Computed values

1. tetragonal V2ZrScAs2 (space group I4mm, #107): PBEsol unit-cell volume 193.2 Å³, number of formula units Z 2, volume per atom 16.10 Å³
2. Ag2CuAu9 (space group C2/m): MACE-MPA-0 (machine-learned potential) unit-cell volume 422.9 Å³, number of formula units Z 2, volume per atom 17.62 Å³
3. Ba3Ca (space group Fm-3m): r2SCAN unit-cell volume 943.5 Å³, number of formula units Z 4
4. ZrTe2 (space group P63/mmc): rVV10 unit-cell volume 192.0 Å³, number of atoms in the cell 6
5. trigonal Cu3LaO6 (space group P31m, #157): r2SCAN unit-cell volume (Z = 3) 357.9 Å³
6. orthorhombic MgSe (space group Cmc2_1, #36): LDA unit-cell volume (8 atoms) 202.6 Å³
7. monoclinic Bi2CaS3O (space group Cm, #8): PBEsol unit-cell volume (14 atoms) 339.2 Å³
8. monoclinic NbTa2Ge3Si3 (space group C2, #5): PET-OMat-S (machine-learned potential) unit-cell volume (18 atoms) 280.4 Å³, volume per atom 15.58 Å³
9. hexagonal NbIrBa2O6 (space group P6_3mc, #186): HSE06 unit-cell volume (Z = 4) 543.2 Å³, volume per atom 13.58 Å³
10. arsenopyrite FeAsS: PET-OMat-S (machine-learned potential) unit-cell volume (12 atoms) 173.8 Å³
11. rhombohedral Ni9Mg2Y (space group R-3m, #166): r2SCAN unit-cell volume (hexagonal axes, 36 atoms) 468.4 Å³
12. Cd4HgTe5 (space group I-4): Stillinger-Weber (force field) unit-cell volume 678.5 Å³, number of formula units Z 2